Simulation summary

## Sr2MgPt2Sn3 in Cm
PBEsol results
unit cell volume: 381.5 Å³
number of atoms in the cell: 16

## cubic antiperovskite Sr3NBi
PET-OMAD-S (machine-learned potential) results
unit cell volume: 138.2 Å³
number of formula units Z: 1
volume per atom: 27.63 Å³